[r²SCAN] Y3Cu3Sb4 (I-43d), (100) surface, ending in half a plane of Y2Cu2 over 2 Sb: energy of filled surface states above the top of the valence band = 0.15 eV, average surface stress (fxx + fyy)/2 (positive in tension) = 0.0 N/m
[r²SCAN] barium magnesium ruthenium oxide (Ba3MgRu2O9) (#194), (0001) face, top layer half a layer of Mg, then 3 O: energy of filled surface states above the top of the valence band = 0.45 eV, depth of empty surface states below the conduction band minimum = 0.10 eV, average surface stress (fxx + fyy)/2 (positive in tension) = -0.8 N/m
[r²SCAN] ScTiSbO6 (P-31c), (10-12) surface, ending in 2 O over 2 O and TiSb: energy of filled surface states above the top of the valence band = 0.32 eV, average surface stress (fxx + fyy)/2 (positive in tension) = 0.9 N/m
[r²SCAN] (10-11)-oriented trisodium arsenide surface (#194), top layer Na, then 2 Na: energy of filled surface states above the top of the valence band = 0.11 eV, depth of empty surface states below the conduction band minimum = 0.11 eV, average surface stress (fxx + fyy)/2 (positive in tension) = 0.3 N/m
[r2SCAN+U] VB2O4 (C2/c), (100) surface, ending in B over O: energy of filled surface states above the top of the valence band = 0.31 eV, average surface stress (fxx + fyy)/2 (positive in tension) = 0.7 N/m
[r²SCAN] yttrium scandium oxide (Y3ScO6) (#206), (201) face, top layer Y, then YO2: energy of filled surface states above the top of the valence band = 1.08 eV, depth of empty surface states below the conduction band minimum = 0.92 eV, average surface stress (fxx + fyy)/2 (positive in tension) = -0.4 N/m
[r2SCAN+U] (10-10)-oriented iron(III) selenite surface (#176), top layer O, then Se and 2 O: energy of filled surface states above the top of the valence band = 0.71 eV, average surface stress (fxx + fyy)/2 (positive in tension) = -0.4 N/m
[r²SCAN] (100)-oriented orthorhombic gadolinium scandium oxide surface, top layer 2 O, then GdO: energy of filled surface states above the top of the valence band = 0.34 eV, depth of empty surface states below the conduction band minimum = 0.50 eV, average surface stress (fxx + fyy)/2 (positive in tension) = 0.7 N/m
[r2SCAN+rVV10] barium arsenide (Ba3As4) (#43), (010) face, top layer BaAs, then BaAs2: energy of filled surface states above the top of the valence band = 0.11 eV, average surface stress (fxx + fyy)/2 (positive in tension) = 0.8 N/m
[r2SCAN+U] calcium manganese oxide (Ca3Mn2O6) (#139), (001) face, top layer O, then Ca: energy of filled surface states above the top of the valence band = 0.36 eV, average surface stress (fxx + fyy)/2 (positive in tension) = 1.6 N/m
[r²SCAN] Sr2ZnWO6 (I4/m), (100) surface, ending in O over O: energy of filled surface states above the top of the valence band = 0.46 eV, average surface stress (fxx + fyy)/2 (positive in tension) = 0.8 N/m
[r2SCAN+U] (010)-oriented double perovskite Ca2FeO6Os surface (#14), top layer half a layer of O, then half a layer of O, Ca, O, FeOs, O, Ca, 2 O, 2 O and Ca: energy of filled surface states above the top of the valence band = 0.11 eV, depth of empty surface states below the conduction band minimum = 0.32 eV, average surface stress (fxx + fyy)/2 (positive in tension) = 0.2 N/m
[r²SCAN] barium calcium oxide (BaCaO2) (#62), (102) face, top layer Ba, then O, Ba and O: energy of filled surface states above the top of the valence band = 0.15 eV, depth of empty surface states below the conduction band minimum = 0.64 eV, average surface stress (fxx + fyy)/2 (positive in tension) = 1.0 N/m
[r2SCAN+rVV10] (100)-oriented diarsenic pentasulfide surface (#43), top layer S (out of AsS), then As (out of AsS) and S: energy of filled surface states above the top of the valence band = 0.32 eV, depth of empty surface states below the conduction band minimum = 0.16 eV, average surface stress (fxx + fyy)/2 (positive in tension) = 0.0 N/m
[r²SCAN] (101)-oriented strontium oxyorthosilicate surface (#140), top layer half a layer of O, then O and Sr: energy of filled surface states above the top of the valence band = 0.60 eV, depth of empty surface states below the conduction band minimum = 1.30 eV, average surface stress (fxx + fyy)/2 (positive in tension) = 0.5 N/m
[r²SCAN] (10-1)-oriented As2K3LaO8 surface (#4), top layer O, then KO2: energy of filled surface states above the top of the valence band = 0.27 eV, average surface stress (fxx + fyy)/2 (positive in tension) = 0.6 N/m
[r2SCAN+rVV10] Ba-Sc-Bi compound Ba3ScBi3 (#14), (100) face, top layer BaBi, then Ba: energy of filled surface states above the top of the valence band = 0.11 eV, average surface stress (fxx + fyy)/2 (positive in tension) = 0.5 N/m
[r²SCAN] calcium titanium oxide (Ca2Ti7O16) (#148), (0001) face, top layer 3 O, then 3 Ti: energy of filled surface states above the top of the valence band = 1.07 eV, average surface stress (fxx + fyy)/2 (positive in tension) = 2.5 N/m
[r²SCAN] Sr2YbSbO6 (P21/c), (10-1) surface, ending in O over O and O: energy of filled surface states above the top of the valence band = 0.21 eV, average surface stress (fxx + fyy)/2 (positive in tension) = 1.1 N/m
[r²SCAN] (310)-oriented lanthanum oxysulphate surface (#15), top layer O, then 4 O: energy of filled surface states above the top of the valence band = 0.33 eV, depth of empty surface states below the conduction band minimum = 0.11 eV, average surface stress (fxx + fyy)/2 (positive in tension) = 2.0 N/m
[r²SCAN] strontium platinum oxide (Sr3Pt2O6) (#15), (111) face, top layer Sr, then Sr and 2 O: energy of filled surface states above the top of the valence band = 0.14 eV, average surface stress (fxx + fyy)/2 (positive in tension) = 1.0 N/m
[r2SCAN+rVV10] strontium tin sulfide (Sr2SnS4) (#40), (010) face, top layer half a layer of Sr, then S: energy of filled surface states above the top of the valence band = 0.12 eV, average surface stress (fxx + fyy)/2 (positive in tension) = -0.1 N/m